Calculated properties

r2SCAN+rVV10 with HSE06 band edges run on film of PdSb2(100) (Pa-3) on GeF2(011) (P212121) (remark: this method failed a lab check: a barrier's change between two metals on one substrate) finished: electron barrier = 2.76 eV, hole barrier = 2.39 eV
r2SCAN with HSE06 band edges run on ZrIr2 contact to AlAs(110) (remark: this method failed its lab check) finished: electron barrier = 0.51 eV, hole barrier = 1.48 eV